When AlMnCu2 Heusler alloy(211) surface in #225 is calculated with r²SCAN, the surface formation energy is 1.8 J m-2.
We ran r²SCAN on Zr4C2SbP in #187 (remark: metallic, and in good metals electrons carry most of the heat) and found that its electronic heat conductivity λe at 300 K by the Wiedemann–Franz–Lorenz law is 7.9 W/(m·K), its Pugh's ratio B/G is 2.11, its longitudinal sound velocity is 6.21 km/s, its transverse elastic wave velocity vt is 3.35 km/s, its mean sound velocity vm is 3.74 km/s, its Debye temperature is 434 K and its κ_min is 1.1 W/(m·K).
When the calcium scandium vanadium oxide Ca2ScVO6 in #14 (calculated at 300 K) is calculated with r²SCAN, the phononic part of the thermal conductivity is 3.2 W/(m·K), the isotopically pure lattice thermal conductivity is 3.2 W/(m·K), the κL at 100 nm grain size is 3.0 W/(m·K), the phonon thermal diffusivity is 1.1 mm²/s, the isochoric volumetric heat capacity is 2.86 MJ/(m³ K) and the heat-capacity-weighted anharmonic phonon linewidth as a percentage of frequency is 4.8.
We ran r2SCAN shifted to the HSE06 gap on TbDyCu2O2Se2 in P4mm and found that its n∞ is 2.59, its ε∞ is 6.69, its RI at 589 nm is 2.77, its long-wavelength refractive-index anisotropy is 0.086, its birefringence at 589 nm is 0.139 and its optical absorption edge at 1 μm⁻¹ (direct transitions only) is 2.46 eV.
We ran r²SCAN on Nb3Ni in Pm-3n and found that its net spin moment is 0.0 μB/atom.
When intermetallic Cu5Au3Zn3 in #8 is calculated with r²SCAN, the mean Cu Bader volume is 12.3 Å3, the mean Au Bader volume is 19.5 Å3 and the mean Zn Bader volume is 12.0 Å3.
When CrS6F2 in C2/m is calculated with r2SCAN+rVV10, the T_ord (mean field) is 30 K, the ΘCW is -30 K, the width of the magnon spectrum is 3.9 meV and the maximum spin-wave velocity is 2.1 km/s.
We ran r²SCAN on the zirconium molybdenum silicide ZrMoSi in #62 and found that its unit-cell edge length a is 6.989 Å, its b lattice parameter is 3.525 Å and its lattice parameter c is 8.219 Å.
We ran r2SCAN+U on a random solid solution of (Fe0.625Ga0.375)2O3 in #167 and found that its average magnitude of the local Fe spin moment (atomic spheres) is 3.91 μB and its average magnitude of the local O spin moment (atomic spheres) is 0.08 μB.
We ran r²SCAN on NiPt5Cu6 in Immm and found that its D(EF) is 0.65 per eV per atom.
We ran r²SCAN on CdTiTeO6 in P-31c and found that its ⟨q_Bader⟩(Cd) is 1.45 e, its ⟨q_Bader⟩(Ti) is 2.36 e, its ⟨q_Bader⟩(Te) is 3.44 e and its ⟨q_Bader⟩(O) is -1.21 e.
When the strontium iron oxide SrFe12O19 in #194 is calculated with GGA-PBEsol, the net spin moment is 0.6 μB/atom. When it is measured, the saturation moment per atom is 0.625 μB (0 K, derived from saturation polarization).
When MnFeCuGe2 in Pmma is calculated with r²SCAN, the ⟨q_Bader⟩(Mn) is 0.43 e, the ⟨q_Bader⟩(Fe) is 0.18 e, the ⟨q_Bader⟩(Cu) is 0.00 e and the ⟨q_Bader⟩(Ge) is -0.30 e.
When intermetallic TaMnIrAl in #216 (calculated at 600 K) is calculated with r²SCAN, the third- to second-order force ratio F3/F2 in percent at classical thermal displacements is 14, the 100 × τ_4ph⁻¹/τ_total⁻¹ for heat-carrying modes is 6 and the Wigner coherence term as a percentage of total κL is 1.
When BaNaAsS3 in #14 is calculated with r2SCAN+rVV10, the V/N is 26 A^3/atom.
When VSrTeO6 in #163 is calculated with r²SCAN, the E_above_hull is 22 meV atom⁻¹, the cohesive energy Ec is 5.09 eV atom⁻¹, the density ρ is 4.87 g/cm³ and the energy of formation including the spin-orbit interaction is -2.219 eV atom⁻¹.
When Pt(001) on RuO2(101) (rutile structure) is calculated with r2SCAN+rVV10, the ideal work of separation (W_sep) is 2.37 J m-2, the metal–substrate work of adhesion Wa (not exceeding 2σ_metal) is 2.37 J m-2, the contact angle (CA) is 93 ° and the interfacial separation is 1.68 Å.
When the zinc nickel manganese oxide Zn3Ni2Mn4O12 in #15 is calculated with r2SCAN+U, the E_above_hull is 12 meV atom⁻¹ and the density ρ is 5.54 g/cm³.
We ran LDA (VWN) on the vanadium germanide VGe2 in #180 and found that its density of states N(E) averaged over approximately EF ± 0.4 eV is 0.533 states/eV per atom.
When L12 PtNi3 in Pm-3m is calculated with MACE-MPA-0 (machine-learned potential), the V/N is 12 A^3/atom.
We ran r²SCAN on intermetallic Mg3Cu2In in #123 (under biaxial strain of +1.5% in the (001) plane, other dimensions fixed) and found that its lowest optical phonon frequency at Γ (imaginary shown as negative) is 56.96 cm-1.
When BiAlSe in P21/m (at 300 K) is calculated with r2SCAN+rVV10, the lattice thermal conductivity along the a axis is 0.76 W/(m·K), the κ_lat (b axis) is 6.4 W/(m·K) and the κL,c is 2.0 W/(m·K).
We ran HISS on intermetallic NiIn6 in #123 and found that its density of states N(E) averaged over approximately EF ± 0.4 eV is 0.383 states/eV per atom.
When Bi substituting for Ru (Bi_Ru) in CsCl-type RuV (1 out of 16) is calculated with GGA-PBEsol, the density of states N(E) averaged over approximately EF ± 0.4 eV is 1.488 states/eV per atom.